First-principles data

Calculations on La2Ni2Zn in C2/m with PBEsol+DMFT yield an electronic heat capacity coefficient γ of 8.910 mJ/(mol K²).

Calculations on CoNiInSb in #4 with PBEsol+DMFT yield an electronic heat capacity coefficient γ of 8.980 mJ/(mol K²).

With PBEsol+DMFT, we obtain for ScNiSi in #74 an electronic heat capacity coefficient γ of 5.388 mJ/(mol K²).

Calculations on Mn5Si in #189 with PBEsol+DMFT yield an electronic heat capacity coefficient γ of 26.016 mJ/(mol K²).

With PBEsol+DMFT, we obtain for Sc2Fe2CoAl in #12 ((100) biaxial strain, ε∥ = +2%, ε⊥ = 0) an electronic heat capacity coefficient γ of 88.32 mJ/(mol K²).

Calculations on FeIr3 in #221 ([110] axis strained uniaxially by +1.5%) with PBEsol+DMFT yield an electronic heat capacity coefficient γ of 15.124 mJ/(mol K²).

With PBEsol+DMFT, we obtain for Cr3Si-type Mo3Sn an electronic heat capacity coefficient γ of 6.428 mJ/(mol K²).

With PBEsol+DMFT, we obtain for VO2 in I41/amd an electronic heat capacity coefficient γ of 35.49 mJ/(mol K²).